zinc-blende SiGe in F-43m, +3.6% uniaxial strain along [001], other dimensions held; r2SCAN; minimum optical phonon frequency ω_min at the Γ point (imaginary modes negative): 399.6 cm-1
Ga2Mn2Y in P4/nmm, tetragonal; SevenNet-0 (machine-learned potential); minimum optical phonon frequency ω_min at the Γ point (imaginary modes negative): 47.02 cm-1
Mg3S2Te in P63mc, hexagonal; SevenNet-0 (machine-learned potential); minimum optical phonon frequency ω_min at the Γ point (imaginary modes negative): 29.37 cm-1
Al2CuGaLa in I4mm, tetragonal, +3% (001) biaxial strain; HSE06; minimum optical phonon frequency ω_min at the Γ point (imaginary modes negative): 94.48 cm-1
Mg3ZnSn2O8 in R-3m; r2SCAN; minimum optical phonon frequency ω_min at the Γ point (imaginary modes negative): 147.4 cm-1; direction-averaged lattice contribution to the thermal conductivity at 300 K: 19.37 W/m-K; lattice thermal conductivity κ⊥ (normal to c) at 300 K: 19.95 W/m-K; κL along the c axis at 300 K: 18.21 W/m-K; mean κ_lat of the monoisotopic crystal at T = 300 K: 19.90 W/m-K
Mg2SnGeN4 in I-4; r2SCAN; minimum optical phonon frequency ω_min at the Γ point (imaginary modes negative): 204.6 cm-1; average high-frequency dielectric constant: 5.164; static refractive index n(0) averaged over directions: 2.272; refractive index difference ne − no: 0.088
CuPbSr2Te4 in P2/m, monoclinic; PET-OMat-S (machine-learned potential); minimum optical phonon frequency ω_min at the Γ point (imaginary modes negative): 21.53 cm-1
PdPt3Si2Y2 in P3m1, trigonal; PET-OMAD-S (machine-learned potential); minimum optical phonon frequency ω_min at the Γ point (imaginary modes negative): 68.99 cm-1